- ordered ZnSe0.5S0.5 [No. 115], V_Zn× center, zinc-rich environment: DFT-r2SCAN defect formation energy without geometry optimisation 4.30 eV, ΔM_tot 0.0 Bohr magnetons
- Y3Mg3PdGa2 [P-62m], neutral Ga vacancy, Ga-rich: DFT-r2SCAN defect formation energy without geometry optimisation 2.25 eV, ΔM_tot 0.0 Bohr magnetons
- Ti5Se4 [No. 87], V_Se× center, selenium-rich environment: DFT-r2SCAN defect formation energy without geometry optimisation 4.36 eV, ΔM_tot 0.1 Bohr magnetons
- Zn3Sb4O6F6 [I-43m], neutral O vacancy, O-rich: DFT-r2SCAN defect formation energy without geometry optimisation 4.15 eV, ΔM_tot 0.0 Bohr magnetons
- γ-Sr2GeSe4, V_Se× center, 4b site (0.25, 0.08, 0.81), under Se-rich conditions: r²SCAN+rVV10 defect formation energy without geometry optimisation 2.54 eV, ΔM_tot 0.0 Bohr magnetons
- Sr13Al6Si8O [C2/m], neutral O vacancy, O-rich: DFT-r2SCAN defect formation energy without geometry optimisation 6.61 eV
- thiospinel CuIr2S4 [Fd-3m], neutral Ir vacancy, Ir-rich: DFT-r2SCAN defect formation energy without geometry optimisation 3.29 eV, ΔM_tot 0.0 Bohr magnetons
- V3GeC [Cmcm], neutral Ge vacancy, Ge-rich: DFT-r2SCAN defect formation energy without geometry optimisation 2.96 eV, ΔM_tot 0.0 Bohr magnetons
- Ti4GeN2 [No. 63], V_Ti× center, Wyckoff 4c, x = 0, y = 0.42, z = 0.25, titanium-rich: DFT-r2SCAN defect formation energy without geometry optimisation 3.31 eV, ΔM_tot 0.0 Bohr magnetons
- ordered AlSb0.25As0.75 [No. 215], V_Al× center, aluminum-rich environment: r²SCAN+rVV10 defect formation energy without geometry optimisation 4.34 eV
- Y3Ga5O12 [Ia-3d], neutral Y vacancy, Y-rich: DFT-r2SCAN defect formation energy without geometry optimisation 16.13 eV, ΔM_tot 3 Bohr magnetons
- YAG (YAG) [No. 230], V_Al× center, Wyckoff 24d, x = 0.38, y = 0, z = 0.25, aluminum-rich growth: DFT-r2SCAN defect formation energy without geometry optimisation 13.23 eV, ΔM_tot 1 Bohr magnetons
- α-magnesium sulfate, V_Mg× center, magnesium-rich environment: DFT-r2SCAN defect formation energy without geometry optimisation 10.93 eV, ΔM_tot 2 Bohr magnetons
- Nb3MnSe6 [No. 182], V_Se× center, selenium-rich environment: DFT-r2SCAN defect formation energy without geometry optimisation 3.57 eV, ΔM_tot -0.5 Bohr magnetons
- lutetium oxide [No. 206], V_Lu× center, Wyckoff 24d, x = 0.28, y = 0, z = 0.25, lutetium-rich growth: DFT-r2SCAN defect formation energy without geometry optimisation 15.30 eV, ΔM_tot 1 Bohr magnetons
- InSbS3 [No. 62], V_In× center, indium-rich environment: r²SCAN+rVV10 defect formation energy without geometry optimisation 5.87 eV